DFT results

r2SCAN+rVV10 with HSE06 band edges run on P-3m1 TiSe2(0001) on P-62m NaO(10-10), fit 2 (remark: this method failed a lab check: a barrier's change between two metals on one substrate) finished: Schottky barrier Φn = 2.80 eV, Schottky barrier Φp = 1.17 eV
r2SCAN+rVV10 with HSE06 band edges run on MoSi2(001) contact on cubic ZnS(110) (remark: this method failed a lab check: a barrier's change between two metals on one substrate) finished: Schottky barrier Φn = 1.36 eV, Schottky barrier Φp = 2.04 eV
r2SCAN+rVV10 with HSE06 band edges run on Fm-3m NbN(100) on P-4m2 AlInP2(100) [zincblende (110)] (remark: this method failed a lab check: a barrier's change between two metals on one substrate) finished: Schottky barrier Φn = 0.911 eV, Schottky barrier Φp = 1.28 eV
r2SCAN with HSE06 band edges run on YGa on top of SiGe(110) (remark: this method failed its lab check) finished: Schottky barrier Φn = 0.65 eV, Schottky barrier Φp = 0.38 eV
r2SCAN+rVV10 with HSE06 band edges run on MgF2(101) (rutile type) with a Rh(001) overlayer finished: Schottky barrier Φn = 3.68 eV
r2SCAN with HSE06 band edges run on LaSe on top of c-BN(110) (remark: this method failed its lab check) finished: Schottky barrier Φn = 2.08 eV, Schottky barrier Φp = 3.70 eV
r2SCAN+rVV10 with HSE06 band edges run on Pd(100) contact on cubic CdSe(100) (remark: this method failed a lab check: a barrier's change between two metals on one substrate) finished: Schottky barrier Φn = 0.513 eV, Schottky barrier Φp = 0.877 eV [measured: Pd on CdSe: Schottky barrier for electrons 0.42 eV (n-type)]
r2SCAN with HSE06 band edges run on Ta2Si on top of AlGaN2(10-10) (remark: this method failed its lab check) finished: Schottky barrier Φn = 1.66 eV, Schottky barrier Φp = 2.52 eV
r2SCAN+rVV10 with HSE06 band edges run on Hf5Te4(100) contact on hexagonal BN(0001) (remark: this method failed a lab check: a barrier's change between two metals on one substrate) finished: Schottky barrier Φn = 2.20 eV, Schottky barrier Φp = 3.32 eV
r2SCAN with HSE06 band edges run on VCoSi on top of InAlP2(001) (remark: this method failed its lab check) finished: Schottky barrier Φn = 1.11 eV, Schottky barrier Φp = 1.12 eV
r2SCAN+rVV10 with HSE06 band edges run on Sc2O3(110) (bixbyite type) with a TiN(001) overlayer finished: Schottky barrier Φn = 1.39 eV
r2SCAN+rVV10 with HSE06 band edges run on SrHfO3(001) (orthorhombic perovskite type) with a Bi(0001) overlayer finished: Schottky barrier Φn = 2.45 eV
r2SCAN with HSE06 band edges run on MgLa on CdZnTe2(001) (remark: this method failed its lab check) finished: Schottky barrier Φn = -0.04 eV, Schottky barrier Φp = 1.52 eV
r2SCAN+rVV10 with HSE06 band edges run on Fe(110) contact on La2SiO5(100) (remark: this method failed a lab check: a barrier's change between two metals on one substrate) finished: Schottky barrier Φn = 2.11 eV, Schottky barrier Φp = 4.13 eV
r2SCAN+rVV10 with HSE06 band edges run on CoAl(110) contact on GaS(0001) (remark: this method failed a lab check: a barrier's change between two metals on one substrate) finished: Schottky barrier Φn = 0.724 eV, Schottky barrier Φp = 1.55 eV
r2SCAN+rVV10 with HSE06 band edges run on PrPt2(100) contact on CdCN2(01-12) (remark: this method failed a lab check: a barrier's change between two metals on one substrate; 4f levels left out) finished: Schottky barrier Φn = 1.94 eV, Schottky barrier Φp = 1.66 eV
r2SCAN+rVV10 with HSE06 band edges run on NbGe2(0001) contact on CuPN2(100) (remark: this method failed a lab check: a barrier's change between two metals on one substrate) finished: Schottky barrier Φn = 2.14 eV, Schottky barrier Φp = 1.15 eV
r2SCAN+rVV10 with HSE06 band edges run on P63/mmc Nd(0001) on R-3m RbErO2(0001) (remark: this method failed a lab check: a barrier's change between two metals on one substrate; 4f levels left out) finished: Schottky barrier Φn = 4.41 eV, Schottky barrier Φp = 0.680 eV
r2SCAN+rVV10 with HSE06 band edges run on Pd(110) contact on Rb2ZnCl4(010) (remark: this method failed a lab check: a barrier's change between two metals on one substrate) finished: Schottky barrier Φn = 2.09 eV, Schottky barrier Φp = 3.87 eV
r2SCAN+rVV10 with HSE06 band edges run on ScAl3(100) contact on AgIn5Se8(001) (remark: this method failed a lab check: a barrier's change between two metals on one substrate) finished: Schottky barrier Φn = 0.355 eV, Schottky barrier Φp = 0.826 eV
r2SCAN+rVV10 with HSE06 band edges run on ScSe(100) contact on Li2PdO2(001) (remark: this method failed a lab check: a barrier's change between two metals on one substrate) finished: Schottky barrier Φn = 1.35 eV, Schottky barrier Φp = 1.89 eV
r2SCAN+rVV10 with HSE06 band edges run on Pm-3m NdCd(110) on P-4m2 InGaSb2(100) [zincblende (110)] (remark: this method failed a lab check: a barrier's change between two metals on one substrate; 4f levels left out) finished: Schottky barrier Φn = -0.11 eV, Schottky barrier Φp = 0.22 eV
r2SCAN+rVV10 with HSE06 band edges run on Ta3AlC2(0001) contact on MgTiO3(01-12) (remark: this method failed a lab check: a barrier's change between two metals on one substrate) finished: Schottky barrier Φn = 0.85 eV, Schottky barrier Φp = 4.41 eV
r2SCAN with HSE06 band edges run on NbGa3 on top of AlN(0001) (remark: this method failed its lab check) finished: Schottky barrier Φn = 2.48 eV, Schottky barrier Φp = 3.12 eV
r2SCAN+rVV10 with HSE06 band edges run on Pm-3m HoRh(110) on P4mm PbTiO3(100) (remark: this method failed a lab check: a barrier's change between two metals on one substrate; 4f levels left out) finished: Schottky barrier Φn = 0.25 eV, Schottky barrier Φp = 2.60 eV
r2SCAN+rVV10 with HSE06 band edges run on P63/mcm Sc5Si3(10-10) on P4/nmm NdSF(001) (remark: this method failed a lab check: a barrier's change between two metals on one substrate; 4f levels left out) finished: Schottky barrier Φn = -0.37 eV, Schottky barrier Φp = 2.43 eV
r2SCAN with HSE06 band edges run on ScSi on top of Ge(111) finished: Schottky barrier Φn = 0.369 eV, Schottky barrier Φp = 0.284 eV
r2SCAN with HSE06 band edges run on YCu5 on GaSb(001) (remark: this method failed its lab check) finished: Schottky barrier Φn = 0.20 eV, Schottky barrier Φp = 0.33 eV
r2SCAN with HSE06 band edges run on Re on BeTe(001) (remark: this method failed a lab check: a barrier's change between two contacts on one III–V crystal; this method failed a lab check: a barrier's change between two nitrides or other such compounds on Si or Ge) finished: Schottky barrier Φn = 2.28 eV, Schottky barrier Φp = 0.13 eV
r2SCAN+rVV10 with HSE06 band edges run on CaF2(110) (fluorite type) with a Sc(0001) overlayer finished: Schottky barrier Φn = 2.00 eV
r2SCAN with HSE06 band edges run on HfRh on top of InP(001) (remark: this method failed its lab check) finished: Schottky barrier Φn = 0.29 eV, Schottky barrier Φp = 1.05 eV
r2SCAN+rVV10 with HSE06 band edges run on Y2O3(110) (bixbyite type) with a TiN(001) overlayer finished: Schottky barrier Φn = 1.64 eV